Computed values

## barium gold sulfide BaAu2S2 [I4_1/amd], (001) surface, outermost layer half a plane of BaS2, subsurface 2 Au, from the bulk band edges
hybrid DFT (HSE06) results
surface ionisation energy: 5.23 eV